Computed values

r²SCAN predicts that Zn4Au2Ca3 in #12 has a shear modulus of 19.6 GPa, a Young's modulus of 52.3 GPa, a Poisson ratio of 0.34, a density of 6.58 g/cm³, a hydrostatic bulk modulus of 46.6 GPa and a universal anisotropy index of 0.81.
r²SCAN gives ordered Ta0.75Nb0.25Ni3 in #123 a shear modulus of 103 GPa and a Young's modulus of 271 GPa.